First-principles data

Crystal; Space group; System; Functional; Remark; Pair interaction energy E_int (negative values indicate attraction) [eV]
Na6Np2O7N; Cm; middle pair; MACE-MPA-0+D3(BJ) (machine-learned potential); -; 0.036
Cd₂₅Fe₂S₂₇; I4mm, no. 107; middle pair; DFT (PBEsol); doubtful; 0.241
Mg₃Pb₁₂Te₂S₁₀Se₃; Cm, no. 8; close pair; DFT (PBEsol); -; -0.098